r2SCAN with spin–orbit coupling run on YNbN2 (P63/mmc), electrons (remark: The undoped crystal's own electrons and holes change the coefficient by 10 μV/K or more up to 10¹⁹ per cm³ at 300 K, up to 10¹⁹ at 600 K and up to 10²⁰ at 900 K, and the second set's often at heavier doping and lower temperature too. Those values, of which some even have their sign reversed, hang on the gap, and on giving electrons and holes the same relaxation time. r2SCAN usually makes a gap too narrow. HSE06 gives these bands a gap of 0.35 eV) finished: Seebeck coefficient at 600 K and a carrier concentration of 1e+18 cm⁻³ = 12 μV/K, Seebeck coefficient at 600 K and a carrier concentration of 1e+19 cm⁻³ = -77 μV/K, Seebeck coefficient at 600 K and a carrier concentration of 1e+20 cm⁻³ = -174 μV/K, Seebeck coefficient at 600 K and a carrier concentration of 1e+21 cm⁻³ = -72 μV/K
HSE06 with spin–orbit coupling run on α-Hg2MoO4, hole-type charge carriers finished: Seebeck coefficient at 600 K and a carrier concentration of 1e+18 cm⁻³ = 642 μV/K, Seebeck coefficient at 600 K and a carrier concentration of 1e+19 cm⁻³ = 444 μV/K, Seebeck coefficient at 600 K and a carrier concentration of 1e+20 cm⁻³ = 258 μV/K, Seebeck coefficient at 600 K and a carrier concentration of 1e+21 cm⁻³ = 111 μV/K
r2SCAN with spin–orbit coupling run on Ba5Hf4S13 (I4/mmm, #139), mobile electrons (remark: The undoped crystal's own electrons and holes change the coefficient by 10 μV/K or more up to 10¹⁸ per cm³ at 900 K, and the second set's often at heavier doping and lower temperature too. Those values hang on the gap, and on giving electrons and holes the same relaxation time. r2SCAN usually makes a gap too narrow. HSE06 gives these bands a gap of 1.37 eV) finished: Seebeck coefficient at 600 K and a carrier concentration of 1e+18 cm⁻³ = -486 μV/K, Seebeck coefficient at 600 K and a carrier concentration of 1e+19 cm⁻³ = -289 μV/K, Seebeck coefficient at 600 K and a carrier concentration of 1e+20 cm⁻³ = -109 μV/K
HSE06 with spin–orbit coupling run on Al4CO4 (Cmc21), electrons finished: Seebeck coefficient at 600 K and a carrier concentration of 1e+18 cm⁻³ = -464 μV/K, Seebeck coefficient at 600 K and a carrier concentration of 1e+19 cm⁻³ = -270 μV/K, Seebeck coefficient at 600 K and a carrier concentration of 1e+20 cm⁻³ = -104 μV/K
r2SCAN with spin–orbit coupling run on Cu3NbSeS3 (R3m, #160), hole-type charge carriers finished: Seebeck coefficient at 600 K and a carrier concentration of 1e+18 cm⁻³ = 685 μV/K, Seebeck coefficient at 600 K and a carrier concentration of 1e+19 cm⁻³ = 487 μV/K, Seebeck coefficient at 600 K and a carrier concentration of 1e+20 cm⁻³ = 294 μV/K, Seebeck coefficient at 600 K and a carrier concentration of 1e+21 cm⁻³ = 128 μV/K
HSE06 with spin–orbit coupling run on RbSr(CO3)F (P-6m2, #187), mobile electrons finished: Seebeck coefficient at 600 K and a carrier concentration of 1e+18 cm⁻³ = -510 μV/K, Seebeck coefficient at 600 K and a carrier concentration of 1e+19 cm⁻³ = -314 μV/K, Seebeck coefficient at 600 K and a carrier concentration of 1e+20 cm⁻³ = -136 μV/K
r2SCAN with spin–orbit coupling run on α-PbO2-type MgF2, mobile electrons finished: Seebeck coefficient at 600 K and a carrier concentration of 1e+18 cm⁻³ = -502 μV/K, Seebeck coefficient at 600 K and a carrier concentration of 1e+19 cm⁻³ = -306 μV/K, Seebeck coefficient at 600 K and a carrier concentration of 1e+20 cm⁻³ = -130 μV/K
r2SCAN with spin–orbit coupling run on GeS2 (P4_2/nmc, #137), hole-type charge carriers finished: Seebeck coefficient at 600 K and a carrier concentration of 1e+18 cm⁻³ = 756 μV/K, Seebeck coefficient at 600 K and a carrier concentration of 1e+19 cm⁻³ = 557 μV/K, Seebeck coefficient at 600 K and a carrier concentration of 1e+20 cm⁻³ = 359 μV/K, Seebeck coefficient at 600 K and a carrier concentration of 1e+21 cm⁻³ = 164 μV/K
r2SCAN with spin–orbit coupling run on AgSb(PO4)2 (P-3, #147), hole-type charge carriers finished: Seebeck coefficient at 600 K and a carrier concentration of 1e+18 cm⁻³ = 765 μV/K, Seebeck coefficient at 600 K and a carrier concentration of 1e+19 cm⁻³ = 566 μV/K, Seebeck coefficient at 600 K and a carrier concentration of 1e+20 cm⁻³ = 369 μV/K, Seebeck coefficient at 600 K and a carrier concentration of 1e+21 cm⁻³ = 184 μV/K
HSE06 run on NdOCl (P4/nmm), electrons finished: Seebeck coefficient at 600 K and a carrier concentration of 1e+18 cm⁻³ = -496 μV/K, Seebeck coefficient at 600 K and a carrier concentration of 1e+19 cm⁻³ = -301 μV/K, Seebeck coefficient at 600 K and a carrier concentration of 1e+20 cm⁻³ = -126 μV/K
HSE06 with spin–orbit coupling run on AgCuTiTe3 (C2/m, #12), mobile electrons finished: Seebeck coefficient at 600 K and a carrier concentration of 1e+18 cm⁻³ = -41 μV/K, Seebeck coefficient at 600 K and a carrier concentration of 1e+19 cm⁻³ = -385 μV/K, Seebeck coefficient at 600 K and a carrier concentration of 1e+20 cm⁻³ = -234 μV/K, Seebeck coefficient at 600 K and a carrier concentration of 1e+21 cm⁻³ = -48 μV/K
HSE06 with spin–orbit coupling run on MgCd2O3 (Cmc2_1, #36), hole-type charge carriers finished: Seebeck coefficient at 600 K and a carrier concentration of 1e+18 cm⁻³ = 795 μV/K, Seebeck coefficient at 600 K and a carrier concentration of 1e+19 cm⁻³ = 596 μV/K, Seebeck coefficient at 600 K and a carrier concentration of 1e+20 cm⁻³ = 400 μV/K, Seebeck coefficient at 600 K and a carrier concentration of 1e+21 cm⁻³ = 217 μV/K
r2SCAN with spin–orbit coupling run on SnIrS (P2_1/c, #14), mobile electrons (remark: The undoped crystal's own electrons and holes change the coefficient by 10 μV/K or more up to 10¹⁹ per cm³ at 600 K and up to 10²⁰ at 900 K, and the second set's often at heavier doping and lower temperature too. Those values, of which some even have their sign reversed, hang on the gap, and on giving electrons and holes the same relaxation time. r2SCAN usually makes a gap too narrow. HSE06 gives these bands a gap of 0.70 eV) finished: Seebeck coefficient at 600 K and a carrier concentration of 1e+18 cm⁻³ = -1 μV/K, Seebeck coefficient at 600 K and a carrier concentration of 1e+19 cm⁻³ = -354 μV/K, Seebeck coefficient at 600 K and a carrier concentration of 1e+20 cm⁻³ = -261 μV/K, Seebeck coefficient at 600 K and a carrier concentration of 1e+21 cm⁻³ = -111 μV/K
HSE06 with spin–orbit coupling run on ordered Ge0.5Si0.5S2 (I-4, #82), mobile electrons finished: Seebeck coefficient at 600 K and a carrier concentration of 1e+18 cm⁻³ = -599 μV/K, Seebeck coefficient at 600 K and a carrier concentration of 1e+19 cm⁻³ = -402 μV/K, Seebeck coefficient at 600 K and a carrier concentration of 1e+20 cm⁻³ = -213 μV/K, Seebeck coefficient at 600 K and a carrier concentration of 1e+21 cm⁻³ = -83 μV/K
HSE06 with spin–orbit coupling run on LaTa3O9 (C2/m), electrons finished: Seebeck coefficient at 600 K and a carrier concentration of 1e+18 cm⁻³ = -586 μV/K, Seebeck coefficient at 600 K and a carrier concentration of 1e+19 cm⁻³ = -389 μV/K, Seebeck coefficient at 600 K and a carrier concentration of 1e+20 cm⁻³ = -202 μV/K, Seebeck coefficient at 600 K and a carrier concentration of 1e+21 cm⁻³ = -53 μV/K
r2SCAN with spin–orbit coupling run on Mg3[BPO4(OH)3]2·6H2O (P-1, #2), hole-type charge carriers (remark: The holes are so heavy that they may hop rather than move in bands, which the calculation assumes) finished: Seebeck coefficient at 600 K and a carrier concentration of 1e+18 cm⁻³ = 803 μV/K, Seebeck coefficient at 600 K and a carrier concentration of 1e+19 cm⁻³ = 605 μV/K, Seebeck coefficient at 600 K and a carrier concentration of 1e+20 cm⁻³ = 406 μV/K, Seebeck coefficient at 600 K and a carrier concentration of 1e+21 cm⁻³ = 208 μV/K
r2SCAN with spin–orbit coupling run on Mg3WO6 (R-3, #148), hole-type charge carriers (remark: The holes are so heavy that they may hop rather than move in bands, which the calculation assumes) finished: Seebeck coefficient at 600 K and a carrier concentration of 1e+18 cm⁻³ = 814 μV/K, Seebeck coefficient at 600 K and a carrier concentration of 1e+19 cm⁻³ = 616 μV/K, Seebeck coefficient at 600 K and a carrier concentration of 1e+20 cm⁻³ = 417 μV/K, Seebeck coefficient at 600 K and a carrier concentration of 1e+21 cm⁻³ = 215 μV/K
HSE06 with spin–orbit coupling run on BaZn2(BO3)2 (P2_12_12_1, #19), mobile electrons finished: Seebeck coefficient at 600 K and a carrier concentration of 1e+18 cm⁻³ = -487 μV/K, Seebeck coefficient at 600 K and a carrier concentration of 1e+19 cm⁻³ = -292 μV/K, Seebeck coefficient at 600 K and a carrier concentration of 1e+20 cm⁻³ = -120 μV/K
HSE06 with spin–orbit coupling run on Ba3Sc2S6 (I4/mmm, #139), mobile electrons finished: Seebeck coefficient at 600 K and a carrier concentration of 1e+18 cm⁻³ = -577 μV/K, Seebeck coefficient at 600 K and a carrier concentration of 1e+19 cm⁻³ = -379 μV/K, Seebeck coefficient at 600 K and a carrier concentration of 1e+20 cm⁻³ = -182 μV/K, Seebeck coefficient at 600 K and a carrier concentration of 1e+21 cm⁻³ = -43 μV/K
r2SCAN with spin–orbit coupling run on Ba3Mg2Cu2P4 (P-3m1, #164), hole-type charge carriers (remark: The undoped crystal's own electrons and holes change the coefficient by 10 μV/K or more up to 10¹⁸ per cm³ at 300 K, up to 10¹⁹ at 600 K and up to 10²⁰ at 900 K, and the second set's often at heavier doping and lower temperature too. Those values hang on the gap, and on giving electrons and holes the same relaxation time. r2SCAN usually makes a gap too narrow. HSE06 gives these bands a gap of 0.72 eV) finished: Seebeck coefficient at 600 K and a carrier concentration of 1e+18 cm⁻³ = 92 μV/K, Seebeck coefficient at 600 K and a carrier concentration of 1e+19 cm⁻³ = 203 μV/K, Seebeck coefficient at 600 K and a carrier concentration of 1e+20 cm⁻³ = 143 μV/K, Seebeck coefficient at 600 K and a carrier concentration of 1e+21 cm⁻³ = 54 μV/K
r2SCAN with spin–orbit coupling run on SrY2F8 (C2/m, #12), hole-type charge carriers (remark: The holes are so heavy that they may hop rather than move in bands, which the calculation assumes) finished: Seebeck coefficient at 600 K and a carrier concentration of 1e+18 cm⁻³ = 816 μV/K, Seebeck coefficient at 600 K and a carrier concentration of 1e+19 cm⁻³ = 617 μV/K, Seebeck coefficient at 600 K and a carrier concentration of 1e+20 cm⁻³ = 419 μV/K, Seebeck coefficient at 600 K and a carrier concentration of 1e+21 cm⁻³ = 222 μV/K
HSE06 with spin–orbit coupling run on Sr2Hf3O8 (C2/m, #12), hole-type charge carriers finished: Seebeck coefficient at 600 K and a carrier concentration of 1e+18 cm⁻³ = 778 μV/K, Seebeck coefficient at 600 K and a carrier concentration of 1e+19 cm⁻³ = 580 μV/K, Seebeck coefficient at 600 K and a carrier concentration of 1e+20 cm⁻³ = 382 μV/K, Seebeck coefficient at 600 K and a carrier concentration of 1e+21 cm⁻³ = 190 μV/K
r2SCAN with spin–orbit coupling run on Rb2KInF6 (I4/m, #87), hole-type charge carriers (remark: The holes are so heavy that they may hop rather than move in bands, which the calculation assumes) finished: Seebeck coefficient at 600 K and a carrier concentration of 1e+18 cm⁻³ = 880 μV/K, Seebeck coefficient at 600 K and a carrier concentration of 1e+19 cm⁻³ = 681 μV/K, Seebeck coefficient at 600 K and a carrier concentration of 1e+20 cm⁻³ = 483 μV/K, Seebeck coefficient at 600 K and a carrier concentration of 1e+21 cm⁻³ = 284 μV/K
HSE06 with spin–orbit coupling run on zircon ScVO4, mobile electrons finished: Seebeck coefficient at 600 K and a carrier concentration of 1e+18 cm⁻³ = -595 μV/K, Seebeck coefficient at 600 K and a carrier concentration of 1e+19 cm⁻³ = -398 μV/K, Seebeck coefficient at 600 K and a carrier concentration of 1e+20 cm⁻³ = -208 μV/K, Seebeck coefficient at 600 K and a carrier concentration of 1e+21 cm⁻³ = -68 μV/K